Crystal & Functional & Remark & Result \\
\hline
V(100) contact to 1L SnS & r²SCAN+rVV10 & the sheet didn't stay whole & W$_{ad}$ (unrelaxed) 5.18 J m-2; work function Φ of the contact 3.97 eV; vacuum level change (sheet-covered minus bare surface) 0.431 eV \\
Sc(0001) contact to 1L α-In$_2$Se$_3$ (tetrahedral In down) & r²SCAN+rVV10 & the sheet didn't stay whole & W$_{ad}$ (unrelaxed) 6.424 J m-2; out-of-plane spacing between the 2D layer and the electrode 1.641 Å; work function Φ of the contact 3.568 eV; vacuum level change (sheet-covered minus bare surface) 1.760 eV \\